cubic titanium monocarbide / DFT-PBEsol / volume of the unit cell: 79.21 Å³ / number of formula units Z: 4
monoclinic LiNaS8Si2Sr8 [C2] / r2SCANh / cell volume: 2132 Å³ / number of formula units Z: 4 / volume per atom: 26.65 Å³
β-tridymite silicon dioxide / SevenNet-l3i5+D3(BJ) (machine-learned potential) / unit-cell volume: 206.1 Å³ / number of atoms in the cell: 12
monoclinic Ga2In3N5 [Cm] / vdW-DF-C09 / cell volume V: 281.3 Å³ / number of formula units Z: 2 / volume per atom: 14.06 Å³
tetragonal Ag2La [I4/mmm] / DFT (r2SCAN) / unit cell volume: 144.2 Å³ / number of atoms in the cell: 6
monoclinic Ag3F7In [Cm] / r2SCAN+rVV10 / volume of the unit cell: 307.3 Å³ / number of formula units Z: 2
hexagonal MoSSe [P-6m2] / optB88-vdW / cell volume: 118.5 Å³ / number of formula units Z: 2
RuAuZn2 [Fm-3m] / DFT-PBEsol / volume of the unit cell (16 atoms): 223.4 Å³